Simulation summary

[r2SCAN+U] Fe2(SeO3)3 (space group P63/m): largest phonon frequency in the Brillouin zone = 914 cm^-1, average phonon frequency = 366 cm^-1, Debye temperature from the mean phonon frequency = 701 K, largest gap in the phonon spectrum = 147 cm^-1, ZPVE = 68.0 meV atom⁻¹, specific isochoric heat capacity c_v at T = 298 K = 0.536 kJ/(kg K)